DFT results

formula & symmetry & theory & result \\
\hline
LuCdSn & F-43m & optB88-vdW & cell volume V (12 atoms) 324.8 Å³ \\
monoclinic Sm(OH)2F & #6 & vdW-DF-cx & cell volume V (12 atoms) 121.6 Å³ \\
tetragonal NiO (nickel oxide) & #139 & SCAN+rVV10 & cell volume V (4 atoms) 36.33 Å³; volume per atom 9.082 Å³ \\
monoclinic K4Na2Si6O15 & #15 & r²SCAN & cell volume V 1623 Å³; number of formula units Z 4 \\
monoclinic Sc6Pt2S & #14 & r²SCAN & cell volume V (Z = 2) 380.9 Å³ \\
rhombohedral Ca2MgP2O8 & #166 & revTPSS & cell volume V (hexagonal axes, 39 atoms) 431.6 Å³ \\
monoclinic Ga4SiO8 & #12 & PBE & cell volume V 285.6 Å³; number of formula units Z 2; volume per atom 10.99 Å³ \\
tetragonal TaWO4 & #119 & MS2 & cell volume V 134.1 Å³; number of atoms in the cell 12 \\
TiTa & Cmmm & EAM (force field) & cell volume V (Z = 2) 71.46 Å³ \\
orthorhombic LaCuO3 & #40 & r²SCAN & cell volume V (Z = 4) 278.1 Å³ \\
monoclinic HfWO4 & #7 & PET-OMat-S (machine-learned potential) & cell volume V 139.8 Å³; number of formula units Z 2; volume per atom 11.65 Å³ \\
cubic Si3C5 & #215 & Tersoff (force field) & cell volume V (8 atoms) 73.24 Å³ \\
monoclinic PbZn3Se2Te2 & #6 & r²SCAN & cell volume V (Z = 1) 230.9 Å³ \\
cubic V6SiAs & #200 & PBEsol & cell volume V (8 atoms) 101.4 Å³ \\
SnGe & P63mc & PBEsol & cell volume V (4 atoms) 114.1 Å³ \\
rhombohedral Cu3SbSe4 & #160 & PBE & cell volume V (hexagonal axes, Z = 3) 563.1 Å³; volume per atom 23.46 Å³ \\